Computed values

[DFT (r2SCAN)] Ca2AlSn [#11]: electron occupation of the 3p subshell per aluminum atom = 2.9, occupied Al 3p band centre relative to E_F = -1.57 eV, electron occupation of the 5s subshell per tin atom = 1.5, occupied Sn 5s band centre relative to E_F = -7.31 eV, electron occupation of the 5p subshell per tin atom = 3.7, occupied Sn 5p band centre relative to E_F = -2.00 eV